Computed values

LaTiSbO6 in P312 was studied in r²SCAN+rVV10, where its density-of-states mass of the electrons equals 1.24 mₑ, its electron mass in the lightest direction equals 0.87 mₑ, its electron mass in the heaviest direction equals 3.21 mₑ, its electrons' distance to the next band at their edge equals 0.82 eV, its density-of-states mass of the holes equals 23.27 mₑ and its hole mass in the lightest direction equals 4.25 mₑ.